DFT results

Cu2C4N2H3SCl (space group P-1, #2) | r²SCAN + spin-orbit coupling | valence-band spin splitting Δv 0.00 meV | valence-band spin-splitting coefficient α 0.00 eV Å | conduction-band spin splitting Δc 0.00 meV | spin-splitting coefficient α for conduction electrons 0.00 eV Å
C6Cs2IrLiN6 (space group Fm-3m, #225) | r²SCAN + spin-orbit coupling | valence-band spin splitting Δv 0.00 meV | valence-band spin-splitting coefficient α 0.00 eV Å | conduction-band spin splitting Δc 0.00 meV | spin-splitting coefficient α for conduction electrons 0.00 eV Å
β-B3Ba3O9Y | r²SCAN + spin-orbit coupling | valence-band spin splitting Δv 0.00 meV | valence-band spin-splitting coefficient α 0.00 eV Å | conduction-band spin splitting Δc 0.00 meV | spin-splitting coefficient α for conduction electrons 0.00 eV Å
Cu2KP2Rb3 (space group Pm, #6) | r²SCAN + spin-orbit coupling | valence-band spin splitting Δv 0.00 meV | conduction-band spin splitting Δc 0.00 meV
Ga2O18Se6Zn3 (space group P2_1/c, #14) | r²SCAN + spin-orbit coupling | valence-band spin splitting Δv 0.00 meV | valence-band spin-splitting coefficient α 0.00 eV Å | conduction-band spin splitting Δc 0.00 meV | spin-splitting coefficient α for conduction electrons 0.00 eV Å
BaBi6O4(AsO4)4 (space group P-1) | r²SCAN + spin-orbit coupling | valence-band spin splitting Δv 0.00 meV | valence-band spin-splitting coefficient α 0.00 eV Å | conduction-band spin splitting Δc 0.00 meV | spin-splitting coefficient α for conduction electrons 0.00 eV Å
Cl2F4PbRb2 (space group I4/mmm, #139) | r²SCAN + spin-orbit coupling | valence-band spin splitting Δv 0.00 meV | valence-band spin-splitting coefficient α 0.00 eV Å | conduction-band spin splitting Δc 0.00 meV | spin-splitting coefficient α for conduction electrons 0.00 eV Å
Au6Cs4S5 (space group P31m, #157) | r²SCAN + spin-orbit coupling | valence-band spin splitting Δv 0.00 meV | valence-band spin-splitting coefficient α 0.07 eV Å | conduction-band spin splitting Δc 1 meV
PbAl2O5 (space group Cmcm) | r²SCAN + spin-orbit coupling | valence-band spin splitting Δv 0.00 meV | valence-band spin-splitting coefficient α 0.00 eV Å | conduction-band spin splitting Δc 0.00 meV | spin-splitting coefficient α for conduction electrons 0.00 eV Å
BaIPSr (space group R3m, #160) | r²SCAN + spin-orbit coupling | valence-band spin splitting Δv 0.00 meV | conduction-band spin splitting Δc 0.00 meV
BrCd3I2P (space group Pm, #6) | r²SCAN + spin-orbit coupling | valence-band spin splitting Δv 0.00 meV | valence-band spin-splitting coefficient α 0.09 eV Å | conduction-band spin splitting Δc 0.00 meV | spin-splitting coefficient α for conduction electrons 0.25 eV Å
C10H9N (space group P2_1/c, #14) | r²SCAN + spin-orbit coupling | valence-band spin splitting Δv 0.00 meV | valence-band spin-splitting coefficient α 0.00 eV Å | conduction-band spin splitting Δc 0.00 meV | spin-splitting coefficient α for conduction electrons 0.00 eV Å
Freon 31 (CH2ClF) (space group P2_1, #4) | r²SCAN + spin-orbit coupling | valence-band spin splitting Δv 6 meV | conduction-band spin splitting Δc 0.00 meV
LaY3(BO3)4 (space group R32) | r²SCAN + spin-orbit coupling | valence-band spin splitting Δv 0.00 meV | conduction-band spin splitting Δc 7 meV | spin-splitting coefficient α for conduction electrons 0.06 eV Å
Rb2AcScS4 (space group P2/m) | r²SCAN + spin-orbit coupling | valence-band spin splitting Δv 0.00 meV | valence-band spin-splitting coefficient α 0.00 eV Å | conduction-band spin splitting Δc 0.00 meV | spin-splitting coefficient α for conduction electrons 0.00 eV Å
RbH2PO3S (space group Cm) | r²SCAN + spin-orbit coupling | valence-band spin splitting Δv 24 meV | valence-band spin-splitting coefficient α 0.16 eV Å | conduction-band spin splitting Δc 0.00 meV